triclinic Ti9Fe21O40 [P1, #1] by r2SCAN+U => computed band gap 1.26 eV
CuZn(110) in contact with Y2Si2O7(111) by r2SCAN+rVV10 (remark: this method failed a lab check: a work of adhesion's change between two substrates) => work of separation 0.72 J/m², work of adhesion (at most twice the metal's surface energy) 0.72 J/m², contact angle 124 degrees
orthorhombic Al6Pt2CaSr [Amm2, #38] by PET-OMat-S (machine-learned potential) => energy of formation -0.68 eV/atom
monoclinic TaHf5Rb2N9 [Cm, #8] by DFT (r2SCAN) => energy of formation -1.57 eV/atom
wurtzite ZnO [P63mc], interstitial As by r2SCAN with HSE06 band edges (remark: further charges may be stable) => unpaired electrons (charge +3) 0.00, unpaired electrons (charge +1) 0.00, unpaired electrons (charge 0) 1
tetragonal Au6CuPd [P4/mmm, #123] by DFT (r2SCAN) => interband ε2 (0.5 eV) 37, interband ε2 (0.75 eV) 14, interband ε2 (1 eV) 7.5, interband ε2 (1.25 eV) 6.9, interband ε2 (1.5 eV) 9.1, interband ε2 (2 eV) 9.3
orthorhombic GaMnNa2F8 [Cmmm, #65] by r2SCAN+U => computed band gap 2.35 eV
BaSrAu3 [Cmcm] by DFT (r2SCAN) => mean Bader charge (Ba) 1.38 e, mean Bader charge (Sr) 1.38 e, mean Bader charge (Au) -0.92 e
trigonal RbGeSbBr6 [P312, #149] by r2SCAN+rVV10 => electron density of states mass 0.79 m_e, effective density of conduction states at 300 K 1.8e+19 per cm³, distance to the next conduction band 0.33 eV, hole mass 8.7 m_e, hole density of states mass 11 m_e, effective density of valence states at 300 K 9.3e+20 per cm³
Sr3Ir [Cmcm] by r2SCAN+rVV10 => net moment 0.00 μB/atom
high-pressure rhombohedral KClO3 by DFT (r2SCAN) => mean electron mass 1.30 m_e
monoclinic CaMoP2O8 [C2/m, #12] by r2SCAN+U => energy above hull 5 meV/atom, density 3.59 g/cm³
orthorhombic Pt3CuO6 [Cmmm, #65] by DFT (r2SCAN) => magnetisation 0.091 T, spin polarisation at Fermi level -45 %
cubic In7GeIrO8 [F-43m, #216], p-type transport by HSE06 + SOC => Seebeck coefficient at 300 K (doping 1e+18 per cm³) 752 μV/K, Seebeck coefficient at 300 K (doping 1e+19 per cm³) 554 μV/K, Seebeck coefficient at 300 K (doping 1e+20 per cm³) 356 μV/K, Seebeck coefficient at 300 K (doping 1e+21 per cm³) 167 μV/K
monoclinic AuLa2C2 [C2/c, #15] by DFT (r2SCAN) => mean Bader basin volume (La) 22.1 Å³, mean Bader basin volume (Au) 35.0 Å³, mean Bader basin volume (C) 15.0 Å³
tetragonal ZnMgYLa [P4mm, #99] by DFT (r2SCAN) => elastic constant (C11) 63.6 GPa, elastic constant (C12) 35.9 GPa, elastic constant (C13) 37.0 GPa, elastic constant (C33) 54.1 GPa, elastic constant (C44) 34.5 GPa, elastic constant (C66) 37.9 GPa
monoclinic CH6LiN5O5 [P21/c, #14] by r2SCAN+rVV10 => electrons per atom (filled shells, C 2p) 2.0, band centre from the valence band top (filled shells, C 2p) -4.47 eV, electrons per atom (filled shells, O 2p) 4.8, band centre from the valence band top (filled shells, O 2p) -2.67 eV, electrons per atom (filled shells, N 2p) 3.0, band centre from the valence band top (filled shells, N 2p) -3.44 eV
kesterite ZnAg2GeS4 [I-4, #82] by DFT (r2SCAN) => percent change of axes for 1 percent of volume (a) 0.28, percent change of axes for 1 percent of volume (c) 0.45
Al8SbAs7 [F-43m], As vacancy, site 24g at 0.5 0.25 0.25 by hybrid DFT (HSE06) (remark: further charges may be stable) => transition level above valence band (+1/-1) 1.10 eV, transition level below conduction band (+1/-1) 0.59 eV
GaSb3Se4Te2 [R3m], +1.6% biaxial strain in the (0001) plane by r2SCAN+rVV10 => strain normal to the (0001) plane -1.823 %
B20 AlPt [P213, #198] by PET-OMat-S (machine-learned potential) => longitudinal speed of sound in a polycrystal 4.758 km/s, transverse speed of sound in a polycrystal 2.438 km/s, elastic Debye temperature 330.9 K
orthorhombic Ga2In5Sb7 [F222, #22], Hg substitutional on In (site 3 of 3), 1 of 15 replaced by DFT (PBEsol) => substitution energy 0.09 eV
rhombohedral Cr2GaScO6 [R3, #146] by r2SCAN+U (remark: without LO-TO splitting) => top optical phonon 672 cm-1
rhombohedral CuAlO2(01-12) with a BaMoO3(100) overlayer by r2SCAN+rVV10 with HSE06 band edges (remark: this method failed a lab check: a barrier's change between two metals on one substrate) => electron barrier 1.91 eV, hole barrier 1.58 eV